| Formula | Symmetry | Theory | Result |
|---|---|---|---|
| PaCuCsSe3 | Cmcm | r2SCAN+rVV10 shifted to the HSE06 gap | refractive index n (λ → ∞) 2.34; clamped-ion dielectric permittivity ε(∞) 5.46; 589 nm refractive index 2.52; long-wavelength birefringence 0.219; birefringence at 589 nm 0.361; threshold energy for direct absorption of 1 per micrometer 2.20 eV |
| CsBaCrCl6 | P312 | r2SCAN+U+rVV10 shifted to the HSE06 gap | refractive index n (λ → ∞) 1.65; clamped-ion dielectric permittivity ε(∞) 2.71; 589 nm refractive index 1.68; long-wavelength birefringence 0.021; birefringence at 589 nm 0.022; Abbe no. 32 |
| Zr2ON2 | P1 | r2SCAN shifted to the HSE06 gap | refractive index n (λ → ∞) 2.56; clamped-ion dielectric permittivity ε(∞) 6.57; 589 nm refractive index 2.69; long-wavelength birefringence 0.015; birefringence at 589 nm 0.019; Abbe no. 16 |
| BeYCsSe3 | Cmcm | r2SCAN+rVV10 shifted to the HSE06 gap | refractive index n (λ → ∞) 2.24; clamped-ion dielectric permittivity ε(∞) 5.00; 589 nm refractive index 2.35; long-wavelength birefringence 0.101; birefringence at 589 nm 0.139; Abbe no. 14 |
| CrCaBaF7 | P2/c | r2SCAN+U shifted to the HSE06 gap | refractive index n (λ → ∞) 1.53; clamped-ion dielectric permittivity ε(∞) 2.33; 589 nm refractive index 1.54; long-wavelength birefringence 0.015; birefringence at 589 nm 0.015; Abbe no. 84 |
| Tl2MgSe2O6 | R-3m | r2SCAN shifted to the HSE06 gap+SOC | refractive index n (λ → ∞) 2.11; clamped-ion dielectric permittivity ε(∞) 4.46; 589 nm refractive index 2.19; long-wavelength birefringence 0.049; birefringence at 589 nm 0.039; Abbe no. 19 |
| VYO3 | C2/c | r2SCAN+U shifted to the HSE06 gap | refractive index n (λ → ∞) 2.14; clamped-ion dielectric permittivity ε(∞) 4.57; 589 nm refractive index 2.22; long-wavelength birefringence 0.077; birefringence at 589 nm 0.100; Abbe no. 14 |
| CsY(CO3)2 | C2/c | r2SCAN shifted to the HSE06 gap | refractive index n (λ → ∞) 1.67; clamped-ion dielectric permittivity ε(∞) 2.78; 589 nm refractive index 1.68; long-wavelength birefringence 0.094; birefringence at 589 nm 0.098; Abbe no. 60 |